Computed values

With r²SCAN, we obtain for Ta2Ti (I4/mmm, tetragonal) a crystallographic density Dx of 12.79 g/cm^3 and a DOS(EF) of 1.93 per eV per atom. Calculations on InScS2 (R-3m, rhombohedral) with r²SCAN yield a crystallographic density Dx of 4.10 g/cm^3, an E_compound − E_competing phases of 49 meV atom⁻¹ and a cohesive energy of the solid of 4.58 eV per atom.